Calculated properties

r2SCAN+rVV10 gives Ta2Pt3Se4S4 (space group Pbam) a unit cell volume (26 atoms) of 557.7 Å³. r2SCAN+rVV10 predicts that Rb2AsCl5 (space group No. 14) has a cell volume V of 929.3 Å³ and a number of formula units Z of 4.